Si: the Si(001) surface with 1 Al and 2 O added, structure 96a708 / PBEsol / ΔE vs. initial structure: -2.00 eV